Simulation summary

Task: estimate the r2SCAN+rVV10 result for CuSe (P21/c).
Answer: formation energy -0.1 eV per atom
When CuSe (α, P63/mmc) is measured, the formation enthalpy is -39.5 kJ/mol (298.15 K, direct synthesis calorimetry).

Task: estimate the PET-MAD (a learned potential that was trained on r2SCAN), at its own relaxed structure and not DFT's result for monoclinic boron sulfide (P2_1/c).
Answer: formation energy -0.5 eV per atom
As measured, it has a formation enthalpy of -252.3 kJ/mol, or -0.523 eV/atom (monoclinic, 298 K).

Task: estimate the r²SCAN result for AgUF6 (P4_2/mcm).
Answer: formation energy -3.2 eV per atom

Q: What does r2SCAN+rVV10 give for IrOCl3 (P4_2/mnm)?
A: The formation energy is -0.6 eV per atom.

Q: What does r2SCAN+U give for YbCoB5O10 (P2_1/c)?
A: The formation energy is -2.7 eV per atom.

Q: What does GGA-PBEsol give for Cu3Rh (P6_3/mmc)?
A: The formation energy is 0.1 eV per atom.

Q: What does r2SCAN+D3 give for dolomite (calcium magnesium carbonate)?
A: The formation energy is -2.4 eV per atom.
Measurements on it find a formation enthalpy of -2326.3 kJ/mol (298.15 K).

Q: What does BEEF-vdW give for NiAlH6 (R-3) (remark: doubtful: it relaxed to a cell whose proportions differ from the given one's by over 8%)?
A: The formation energy is 0.2 eV per atom.

Task: estimate the r²SCAN result for CaZn3Si (Imma).
Answer: formation energy -0.3 eV per atom

Q: What does SevenNet-0 (machine-learned potential) give for ErIrSi3 (I4mm)?
A: The formation energy is -0.8 eV per atom.

Task: estimate the LDA result for Zr2MnCu (Immm) (remark: doubtful: it includes the strain energy of another functional's geometry).
Answer: formation energy -0.1 eV per atom

Q: What does r²SCAN give for Zr5S2 (C2/c)?
A: The formation energy is -1.0 eV per atom.

Q: What does LDA give for Mg2In2Se5 (P-3m1)?
A: The formation energy is -0.9 eV per atom.

Task: estimate the MS-B86bl result for AgTeF6 (Fm-3m).
Answer: formation energy -1.6 eV per atom

Q: What does r²SCAN give for NiZr4S8 (C2/m)?
A: The formation energy is -1.6 eV per atom.

Q: What does LDA give for BaPbTiSe4 (P21/m) (remark: doubtful: it includes the strain energy of another functional's geometry)?
A: The formation energy is -1.2 eV per atom.

Task: estimate the r²SCAN result for Ca2PbTeO6 (R3).
Answer: formation energy -2.1 eV per atom

Q: What does r2SCAN+rVV10 give for dicalcium nitride (Ca2N) (R-3m)?
A: The formation energy is -0.9 eV per atom.

Task: estimate the r²SCAN result for a random solid solution of ScPt0.75Co0.25Si (Pnma).
Answer: formation energy -1.1 eV per atom

Q: What does HSE06 give for BaPbAlBiO6 (F-43m)?
A: The formation energy is -1.8 eV per atom.

Q: What does LDA give for Ca2La4Co3Ni (Cm) (remark: doubtful: it includes the strain energy of another functional's geometry)?
A: The formation energy is -0.1 eV per atom.

Q: What does r²SCAN give for La2Rh4Sb3Te (P-4m2)?
A: The formation energy is -0.9 eV per atom.

Task: estimate the HSE06 result for Mg2Zn2STe2Se (Pm).
Answer: formation energy -1.0 eV per atom

Task: estimate the SevenNet-0 (machine-learned potential) result for Co5Al2 (R-3m).
Answer: formation energy -0.3 eV per atom